First-principles data

When Ca3Au2Sb (space group P-3m1) is calculated with DFT-r2SCAN, the ρλ figure of merit along the worst transport axis is 68.7 ×10⁻¹⁶ Ω m².
When Ca2Ir3Al9 (space group C2/c) is calculated with DFT-r2SCAN, the ρλ figure of merit along the worst transport axis is 47.3 ×10⁻¹⁶ Ω m².
When CaCd2In (space group Cmcm) is calculated with DFT-r2SCAN, the ρλ figure of merit along the worst transport axis is 28.5 ×10⁻¹⁶ Ω m².
We ran DFT-r2SCAN on TmRu4B4 (space group I4_1/acd) and found that its ρλ figure of merit along the worst transport axis is 24.5 ×10⁻¹⁶ Ω m².